Simulation summary

| Crystal | Space group | Theory | Formation energy per atom [eV per atom] |
|---|---|---|---|
| AlNbC2 | P-6m2 | r2SCAN | 0.0 |
| CaHF | F-43m | r2SCAN | -2.4 |
| Sr2CrRuO6 | P4/mbm | r2SCAN | -2.4 |
| SrPb2As2 | R-3m | r2SCAN+rVV10 | -0.7 |